Calculated properties

[DFT-HSE06] beta-carborundum, Mn-for-Si substitution: FWHM at 300 K of the luminescence from hole capture by a centre of charge 0 = 0.40 eV
[r²SCAN with HSE06 band edges] Mg5(BO3)3F (Pnma), Cl on O's site, site 8d at 0.01 0.14 0.81: FWHM at 300 K of the luminescence from hole capture by a centre of charge -1 = 1.13 eV
[DFT-HSE06] 2H-WS2 (P63/mmc), Sn on S's site: PL FWHM (300 K, electron capture, initial charge 0) = 0.21 eV
[r²SCAN+rVV10 with HSE06 band edges] CsCdBr3 (P63/mmc), Cs vacancy (remark: further charges may be stable): PL FWHM (300 K, electron capture, initial charge 0) = 0.58 eV
[r²SCAN with HSE06 band edges] Al3BC3 (P63cm), B vacancy, site 4b at 1/3 2/3 0.26 (remark: further charges may be stable): FWHM at 300 K of the luminescence from hole capture by a centre of charge -1 = 0.48 eV
[r²SCAN with HSE06 band edges] BaSr2O3 (P-3m1, trigonal), O self-interstitial (remark: further charges may be stable): FWHM at 300 K of the luminescence from hole capture by a centre of charge -2 = 0.60 eV
[r²SCAN+rVV10 with HSE06 band edges] SbPS4 (antimony thiophosphate) (P-1, triclinic), Cl-for-S substitution, Wyckoff 2i, at 0.24 0.63 0.66 in direct coordinates: PL FWHM (300 K, electron capture, initial charge 0) = 0.58 eV
[r²SCAN+rVV10 with HSE06 band edges] KNdS2 (R-3m, rhombohedral), P-for-S substitution (remark: further charges may be stable): PL FWHM (300 K, electron capture, initial charge 0) = 0.40 eV
[r²SCAN with HSE06 band edges] Sr2LaGaO5 (Fmmm), Sr vacancy, site 8f at 0.25 0.25 0.25 (remark: further charges may be stable): PL FWHM (300 K, electron capture, initial charge -1) = 0.65 eV
[r²SCAN with HSE06 band edges] Na3SbO3 (I-43m), N on O's site (remark: further charges may be stable): PL FWHM (300 K, electron capture, initial charge 0) = 0.45 eV
[r²SCAN with HSE06 band edges] Ag2MgSiSe3S (Cm), F on Se's site, site 4b at 0.11 0.23 0.71: FWHM at 300 K of the luminescence from hole capture by a centre of charge -1 = 0.45 eV
[r²SCAN+rVV10 with HSE06 band edges] Bi3GaS6 (Cmc2_1, orthorhombic), Fe-for-Ga substitution (remark: further charges may be stable): FWHM at 300 K of the luminescence from hole capture by a centre of charge -1 = 0.28 eV
[r²SCAN+rVV10 with HSE06 band edges] Ba3ThSe5S2 (Imm2, orthorhombic), Cl-for-S substitution: PL FWHM (300 K, electron capture, initial charge 0) = 0.44 eV
[r²SCAN+rVV10 with HSE06 band edges] Pt2SnS6 (C2/m, monoclinic), Sn vacancy (remark: further charges may be stable): FWHM at 300 K of the luminescence from hole capture by a centre of charge -2 = 0.23 eV
[r²SCAN+rVV10 with HSE06 band edges] La2MgZnTe5 (Cmc2_1, orthorhombic), La vacancy, site 4a: 0 0.11 0 (remark: further charges may be stable): PL FWHM (300 K, electron capture, initial charge -2) = 0.24 eV
[r²SCAN with HSE06 band edges] Er2Ge2O7 (P41212), Mg on Er's site: PL FWHM (300 K, electron capture, initial charge 0) = 0.72 eV